With r2SCAN meta-GGA, we obtain for Co2NiGe2 (R3m) (+1.6% uniaxial strain along [11-20], other dimensions held) a frequency of the lowest Γ-point optical mode (negative values denote imaginary frequencies) of 122.0 cm^-1. With MGGAC, we obtain for GeTaTi (001) (I4/mmm) (7.1 Å thick film) a near-Fermi-level density of states (DOS, window half-width ≈ 0.2 eV) of 0.690 states/eV per atom.